DFT results

We ran G0W0@r2SCAN on Bi3SrBa4O12 (space group Im-3m) and found that its Fermi-level band narrowing in r2SCAN-based single-shot GW is -15 %, its occupied quasiparticle bandwidth from one-shot GW on r2SCAN is 1.23 eV and its quasiparticle renormalization factor Z at EF from G₀W₀ on top of r²SCAN is 0.619.